First-principles data

tetradymite-type Sb₂Te₂Se
functional: r²SCAN+rVV10
layer exfoliation energy: 19.9 meV/Å²
E_exf (no vdW term): 5.24 meV/Å²

SrCoP (P4/nmm, No. 129)
functional: r²SCAN+rVV10
layer exfoliation energy: 58.1 meV/Å²
exfoliation energy: 141 meV per atom
density of states D(E_F) of the free-standing layer: 0.69 per eV per atom
monolayer work function: 3.17 eV
net magnetic moment of the monolayer: 0.46 μB per formula unit

SiP (C2/m, No. 12)
functional: r²SCAN+rVV10
layer exfoliation energy: 16.2 meV/Å²
exfoliation energy: 49 meV per atom
single-layer ionisation potential: 6.06 eV
electron affinity (EA) of a single layer: 3.91 eV

V₄CTe₅ (C2/m, No. 12)
functional: r²SCAN+rVV10
layer exfoliation energy: 29.4 meV/Å²
exfoliation energy: 75 meV per atom
density of states D(E_F) of the free-standing layer: 0.41 per eV per atom
monolayer work function: 4.46 eV
single-layer thickness (outermost atoms, center to center): 5.34 Å

Tl₂AgBr₂Cl (Cmc2₁, No. 36)
functional: r²SCAN+rVV10
layer exfoliation energy: 18.1 meV/Å²
exfoliation energy: 62 meV per atom
E_exf (lower-energy stacking): 20.6 meV/Å²

SbTe₃ (P3̄m1, No. 164)
functional: r²SCAN+rVV10
layer exfoliation energy: 23.3 meV/Å²
E_exf (no vdW term): 6.1 meV/Å²

Sr₂ZnAl (R3m, No. 160)
functional: r²SCAN+rVV10
layer exfoliation energy: 38.4 meV/Å²
exfoliation energy: 167 meV per atom
density of states D(E_F) of the free-standing layer: 0.64 per eV per atom
monolayer work function: 2.61 eV
net magnetic moment of the monolayer: 0.40 μB per formula unit

Pd(SO4)2·2H2O (P21/c)
functional: r²SCAN+rVV10
layer exfoliation energy: 29.3 meV/Å²
exfoliation energy: 44 meV per atom
interlayer binding energy without relaxation of the isolated layer: 44.1 meV/Å²
single-layer ionisation potential: 8.55 eV

HfS₂Br₂ (P1̄, No. 2)
functional: r²SCAN+rVV10
layer exfoliation energy: 13.4 meV/Å²
exfoliation energy: 54 meV per atom
single-layer ionisation potential: 6.36 eV